First-principles data

r2SCAN+rVV10 run on Ba4SbSe2 (No. 141) finished: average Bader volume of Ba = 32.9 Å³, average Bader volume of Sb = 65.3 Å³, average Bader volume of Se = 44.9 Å³